Computed values

amorphous Sb40S32Se28 / r2SCAN+rVV10 (remark: a learned potential made the glass) / vibrational entropy at 300 K 4.92 k_B per atom / zero-point energy 27.1 meV/atom
amorphous Ni48B29P23 / r²SCAN (remark: a learned potential made the glass) / vibrational entropy at 300 K 2.71 k_B per atom / zero-point energy 59.1 meV/atom
AuGeTe₃ [C2/m, monoclinic] / r2SCAN+rVV10 / energy above hull 67 meV/atom / cohesive energy 3.08 eV/atom / states at Fermi level 0.28 per eV per atom / unenhanced Sommerfeld coefficient 3.35 mJ/(mol K²) / density 7.07 g/cm³ / formation energy with spin-orbit coupling 0.001 eV/atom
CrMnGe [P6₃/mmc, hexagonal] / PBEsol+DMFT / electronic heat capacity coefficient γ 18.789 mJ/(mol K²)